| Formula | Symmetry | Functional | Result |
|---|---|---|---|
| W6PtRh | P4/mmm | MACE-MPA-0 (machine-learned potential) | unit cell volume (Z = 1) 124.8 Å³ |
| hexagonal Al2GaPtSr2 | P-6m2 | DFT-LDA | unit cell volume (6 atoms) 144.7 Å³; volume per atom 24.12 Å³ |
| trigonal HfN2Zn | P3m1 | PET-OMat-S (machine-learned potential) | unit-cell volume 49.05 Å³; number of formula units Z 1 |
| monoclinic F7NiORu | C2/m | r2SCAN+U | cell volume V 552.0 Å³; number of atoms in the cell 40; volume per atom 13.80 Å³ |
| ZrTiAsH | P4/nmm | r²SCAN | unit cell volume (8 atoms) 112.2 Å³ |
| vacancy-ordered double perovskite Cl6Cs2Te | Fm-3m | PET-OMAD-S (machine-learned potential) | unit cell volume (Z = 4) 1137 Å³; volume per atom 31.59 Å³ |
| CrPt3Se8 | P2/m | rev-vdW-DF2 | cell volume V 246.5 Å³; number of formula units Z 1; volume per atom 20.54 Å³ |
| rock-salt InN | Fm-3m | MACE-MPA-0 (machine-learned potential) | cell volume V 103.4 Å³; number of formula units Z 4 |
| tetragonal FePdTi2 | P4/mmm | r²SCAN | volume of the conventional unit cell (Z = 1) 58.32 Å³ |
| Ti2NbV | F-43m | r²SCAN | cell volume V 273.1 Å³; number of formula units Z 4 |
| trigonal Au2Cu7Sn3 | P3m1 | GGA-PBEsol | conventional cell volume (12 atoms) 190.6 Å³; volume per atom 15.89 Å³ |
| orthorhombic NaCN2H | Pbcm | r²SCAN | conventional cell volume (20 atoms) 231.2 Å³ |
| hexagonal Al3Li3Mg4 | P6_3/mmc | r²SCAN | unit-cell volume (Z = 2) 372.0 Å³ |
| monoclinic Ag2F8Ge | C2/m | r2SCAN+rVV10 | unit cell volume (Z = 2) 282.3 Å³ |
| monoclinic NiPdPt2Si4 | Pm | GGA-PBEsol | unit cell volume 112.5 Å³; number of formula units Z 1 |
| cubic I6Rb2Zr | Fm-3m | GGA-PBE | unit-cell volume 1664 Å³; number of atoms in the cell 36 |